Simulation summary

CaAsPN$_4$ [#9]
functional: PET-OMat-S (machine-learned potential)
volume of the unit cell: 367.1 Å³
number of atoms in the cell: 28

Ga$_2$Al$_2$BP$_5$ [#160]
functional: DFT-LDA
volume of the unit cell (hexagonal axes): 546.0 Å³
number of formula units Z: 3
volume per atom: 18.20 Å³

CsCl-type MgRh [Pm-3m]
functional: GGA-PBE
volume of the unit cell: 31.43 Å³
number of atoms in the cell: 2

WS$_2$ [#194]
functional: PET-OMat-S+D3(BJ) (machine-learned potential)
volume of the unit cell (6 atoms): 105.8 Å³

La$_{32}$CTe$_{23}$ [#82]
functional: r2SCAN meta-GGA
volume of the unit cell (112 atoms): 3548 Å³

Cs$_3$Sc$_2$AlSb$_3$H$_3$ [#146]
functional: HSE06 hybrid DFT
volume of the unit cell (hexagonal axes, 36 atoms): 1161 Å³
volume per atom: 32.25 Å³

Mg$_3$ZnO$_4$ [#166]
functional: PET-OMAD-S+D3(BJ) (machine-learned potential)
volume of the unit cell (hexagonal axes): 221.7 Å³
number of formula units Z: 3
volume per atom: 9.236 Å³

YSc$_5$SiSe$_3$S$_2$ [#8]
functional: GGA-PBEsol
volume of the unit cell: 466.6 Å³
number of formula units Z: 2
volume per atom: 19.44 Å³

Ir$_4$Cd$_3$Si [#69]
functional: r2SCAN meta-GGA
volume of the unit cell: 498.0 Å³
number of formula units Z: 4

MnFe5Ga4 [P4/mmm]
functional: GGA-PBEsol
volume of the unit cell: 114.1 Å³
number of atoms in the cell: 10
volume per atom: 11.41 Å³

MgSnBr$_6$ [#148]
functional: GGA-PBEsol
volume of the unit cell (hexagonal axes): 673.1 Å³
number of formula units Z: 3

Cu$_3$Ag [#15]
functional: r2SCAN meta-GGA
volume of the unit cell: 207.7 Å³
number of formula units Z: 4

RhSbS [P213]
functional: HSE06 hybrid DFT
volume of the unit cell (12 atoms): 219.0 Å³
volume per atom: 18.25 Å³

L12-ordered Fe$_3$Pt
functional: GGA-PBE
volume of the unit cell: 52.13 Å³
number of formula units Z: 1

K$_2$AgBi [#63]
functional: HSE06 hybrid DFT
volume of the unit cell: 586.2 Å³
number of atoms in the cell: 16

Cu2InS3 [Cc]
functional: r2SCAN meta-GGA
volume of the unit cell (24 atoms): 475.7 Å³
volume per atom: 19.82 Å³

Ca$_3$Hg$_2$Se$_3$ [#123]
functional: r2SCAN+rVV10
volume of the unit cell: 623.8 Å³
number of atoms in the cell: 24
volume per atom: 25.99 Å³

Ga3AlTeSe3 [P3m1]
functional: PET-OMAD-S+D3(BJ) (machine-learned potential)
volume of the unit cell: 388.2 Å³
number of atoms in the cell: 16

CuAlNF [I-42d]
functional: r2SCAN meta-GGA
volume of the unit cell (Z = 8): 422.4 Å³

Si2P2O [Cmc21]
functional: SevenNet-0 (machine-learned potential)
volume of the unit cell: 382.1 Å³
number of atoms in the cell: 20

NaSmP$_2$S$_6$ [#14]
functional: vdW-DF3-opt2
volume of the unit cell (40 atoms): 860.0 Å³

Sr$_3$Au$_2$Mg$_2$P$_4$ [#164]
functional: OFR2
volume of the unit cell (11 atoms): 250.1 Å³
volume per atom: 22.74 Å³

Co3TeO6 [R3]
functional: CHGNet 0.3.0 (machine-learned potential)
remark: not the ground state
volume of the unit cell (hexagonal axes, Z = 3): 334.0 Å³

Mo3Ru3P2 [Pm]
functional: PET-MAD-S 1.6 (machine-learned potential)
volume of the unit cell (8 atoms): 114.1 Å³
volume per atom: 14.26 Å³